DFT results

compound & space group & system & functional & remark & result \\
\hline
DyNiSb & F-43m & holes & HSE & - & maximum S²σ/τ at 300 K 9.0 ×10¹⁰ W/(m K² s); maximum S²σ/τ at 600 K 23 ×10¹⁰ W/(m K² s); maximum S²σ/τ at 900 K 41 ×10¹⁰ W/(m K² s) \\
orthorhombic Bi$_2$O$_3$ & Pbcn & holes in the valence band & r2SCAN+SOC & - & maximum S²σ/τ at 300 K 12 ×10¹⁰ W/(m K² s); maximum S²σ/τ at 600 K 22 ×10¹⁰ W/(m K² s) \\
trigonal BaAgAlF$_6$ & P312 & holes in the valence band & HSE06+SOC & The holes are so heavy that they may hop rather than move in bands, which the calculation assumes & maximum S²σ/τ at 300 K 3.0 ×10¹⁰ W/(m K² s); maximum S²σ/τ at 600 K 2.4 ×10¹⁰ W/(m K² s); maximum S²σ/τ at 900 K 1.9 ×10¹⁰ W/(m K² s) \\
tetragonal Zr$_3$Pd$_4$Bi$_4$ & I$\bar{4}$2m & free carriers (electrons) & r2SCAN+SOC & The undoped crystal's own electrons and holes change the coefficient by 10 μV/K or more up to 10¹⁸ per cm³ at 600 K and up to 10¹⁹ at 900 K, and the second set's often at heavier doping and lower temperature too. Those values hang on the gap, and on giving electrons and holes the same relaxation time. HSE06 gives these bands a gap of 0.54 eV & maximum S²σ/τ at 300 K 13 ×10¹⁰ W/(m K² s); maximum S²σ/τ at 600 K 37 ×10¹⁰ W/(m K² s); maximum S²σ/τ at 900 K 59 ×10¹⁰ W/(m K² s) \\
AgInSeS & I212121 & electrons & HSE06+SOC & - & maximum S²σ/τ at 300 K 1.4 ×10¹⁰ W/(m K² s); maximum S²σ/τ at 600 K 3.9 ×10¹⁰ W/(m K² s); maximum S²σ/τ at 900 K 7.0 ×10¹⁰ W/(m K² s) \\
sulvanite-type Cu$_3$TaS$_4$ & P$\bar{4}$3m & holes in the valence band & HSE06+SOC & - & maximum S²σ/τ at 300 K 16 ×10¹⁰ W/(m K² s); maximum S²σ/τ at 600 K 41 ×10¹⁰ W/(m K² s); maximum S²σ/τ at 900 K 58 ×10¹⁰ W/(m K² s) \\
monoclinic ScTaO$_4$ & C2/c & free carriers (electrons) & HSE06+SOC & - & maximum power factor per unit relaxation time (PF/τ) for Seebeck magnitudes ≥ 100 μV/K at 300 K 13 ×10¹⁰ W/(m K² s) \\
triclinic Cs$_2$Mg(H$_2$P$_2$O$_7$)$_2$·2H$_2$O & P$\bar{1}$ & holes in the valence band & r2SCAN+SOC & The holes are so heavy that they may hop rather than move in bands, which the calculation assumes & maximum S²σ/τ at 300 K 1.7 ×10¹⁰ W/(m K² s); maximum S²σ/τ at 600 K 1.5 ×10¹⁰ W/(m K² s); maximum S²σ/τ at 900 K 1.6 ×10¹⁰ W/(m K² s) \\
orthorhombic AgNO$_2$ & Imm2 & holes in the valence band & HSE06+SOC & - & maximum power factor per unit relaxation time (PF/τ) for Seebeck magnitudes ≥ 100 μV/K at 300 K 16 ×10¹⁰ W/(m K² s) \\
orthorhombic Ca$_2$BiO$_2$(AsO$_4$) & Cmc2$_1$ & free carriers (electrons) & HSE06+SOC & - & maximum S²σ/τ at 300 K 9.6 ×10¹⁰ W/(m K² s); maximum S²σ/τ at 600 K 19 ×10¹⁰ W/(m K² s); maximum S²σ/τ at 900 K 25 ×10¹⁰ W/(m K² s) \\
rhombohedral TlYS$_2$ & R$\bar{3}$m & holes in the valence band & r2SCAN+SOC & - & maximum S²σ/τ at 300 K 2.9 ×10¹⁰ W/(m K² s); maximum S²σ/τ at 600 K 7.9 ×10¹⁰ W/(m K² s); maximum S²σ/τ at 900 K 14 ×10¹⁰ W/(m K² s) \\
orthorhombic SrLu$_2$O$_4$ & Cmcm & holes in the valence band & r2SCAN+SOC & - & maximum S²σ/τ at 300 K 9.5 ×10¹⁰ W/(m K² s); maximum S²σ/τ at 600 K 19 ×10¹⁰ W/(m K² s); maximum S²σ/τ at 900 K 25 ×10¹⁰ W/(m K² s) \\
SrZn2P2 & P-3m1 & electrons & HSE06+SOC & - & maximum S²σ/τ at 300 K 17 ×10¹⁰ W/(m K² s); maximum S²σ/τ at 600 K 51 ×10¹⁰ W/(m K² s); maximum S²σ/τ at 900 K 90 ×10¹⁰ W/(m K² s) \\
tetragonal Ruddlesden-Popper Sr$_3$Hf$_2$O$_7$ & - & free carriers (electrons) & HSE06+SOC & - & maximum power factor per unit relaxation time (PF/τ) for Seebeck magnitudes ≥ 100 μV/K at 600 K 12 ×10¹⁰ W/(m K² s); maximum power factor per unit relaxation time (PF/τ) for Seebeck magnitudes ≥ 100 μV/K at 900 K 26 ×10¹⁰ W/(m K² s) \\
Na5Y4Si4O16F & I-4 & electrons & HSE06+SOC & - & maximum S²σ/τ at 300 K 2.9 ×10¹⁰ W/(m K² s); maximum S²σ/τ at 600 K 8.1 ×10¹⁰ W/(m K² s); maximum S²σ/τ at 900 K 14 ×10¹⁰ W/(m K² s) \\
triclinic Y$_2$SiO$_4$(CO$_3$) & P$\bar{1}$ & holes in the valence band & HSE06+SOC & The holes are so heavy that they may hop rather than move in bands, which the calculation assumes & maximum S²σ/τ at 300 K 10 ×10¹⁰ W/(m K² s); maximum S²σ/τ at 600 K 9.8 ×10¹⁰ W/(m K² s); maximum S²σ/τ at 900 K 9.0 ×10¹⁰ W/(m K² s) \\
tetragonal ZnBeO$_2$ & I$\bar{4}$2d & free carriers (electrons) & HSE06+SOC & - & maximum S²σ/τ at 300 K 2.6 ×10¹⁰ W/(m K² s); maximum S²σ/τ at 600 K 7.2 ×10¹⁰ W/(m K² s); maximum S²σ/τ at 900 K 13 ×10¹⁰ W/(m K² s) \\
tetragonal SmAsO$_4$ & I4$_1$/amd & holes in the valence band & HSE & - & maximum S²σ/τ at 300 K 35 ×10¹⁰ W/(m K² s); maximum S²σ/τ at 600 K 58 ×10¹⁰ W/(m K² s); maximum S²σ/τ at 900 K 64 ×10¹⁰ W/(m K² s) \\
orthorhombic LuBiO$_3$ & Pnma & holes in the valence band & HSE06+SOC & - & maximum S²σ/τ at 300 K 5.7 ×10¹⁰ W/(m K² s); maximum S²σ/τ at 600 K 18 ×10¹⁰ W/(m K² s); maximum S²σ/τ at 900 K 28 ×10¹⁰ W/(m K² s) \\
RbCaAs & P4/nmm & electrons & r2SCAN+SOC & - & maximum S²σ/τ at 300 K 2.8 ×10¹⁰ W/(m K² s); maximum S²σ/τ at 600 K 13 ×10¹⁰ W/(m K² s); maximum S²σ/τ at 900 K 28 ×10¹⁰ W/(m K² s) \\
chalcopyrite InAlAs$_2$ & - & holes in the valence band & r2SCAN+SOC & - & maximum S²σ/τ at 300 K 9.5 ×10¹⁰ W/(m K² s); maximum S²σ/τ at 600 K 34 ×10¹⁰ W/(m K² s); maximum S²σ/τ at 900 K 65 ×10¹⁰ W/(m K² s) \\
orthorhombic CaTiO$_3$ & Imma & free carriers (electrons) & r2SCAN+SOC & - & maximum power factor per unit relaxation time (PF/τ) for Seebeck magnitudes ≥ 100 μV/K at 300 K 21 ×10¹⁰ W/(m K² s) \\
monoclinic Sr$_2$PdZrO$_6$ & P2$_1$/c & holes in the valence band & r2SCAN+SOC & The undoped crystal's own electrons and holes change the coefficient by 10 μV/K or more up to 10¹⁸ per cm³ at 900 K, and the second set's often at heavier doping and lower temperature too. Those values hang on the gap, and on giving electrons and holes the same relaxation time. r2SCAN usually makes a gap too narrow. HSE06 gives these bands a gap of 2.92 eV & maximum S²σ/τ at 300 K 22 ×10¹⁰ W/(m K² s); maximum S²σ/τ at 600 K 39 ×10¹⁰ W/(m K² s); maximum S²σ/τ at 900 K 44 ×10¹⁰ W/(m K² s) \\
tetragonal Ca$_2$MgBiN & P4/mmm & free carriers (electrons) & HSE06+SOC & - & maximum S²σ/τ at 300 K 2.2 ×10¹⁰ W/(m K² s); maximum S²σ/τ at 600 K 8.2 ×10¹⁰ W/(m K² s); maximum S²σ/τ at 900 K 17 ×10¹⁰ W/(m K² s) \\